DFT results

crystal & space group & functional & ΔE_hull [meV/atom] & energy of cohesion [eV per atom] & density ρ [g/cm³] & DFT+SOC formation energy [eV per atom] \\
\hline
monoclinic Br₈Mg₃Tl₂ & C2/m, No. 12 & r2SCAN+rVV10 & 49 & 3.13 & 4.58 & -1.411 \\
PtTe4Cl & C2/m & r2SCAN+rVV10 & 74 & 3.22 & 7.11 & -0.297 \\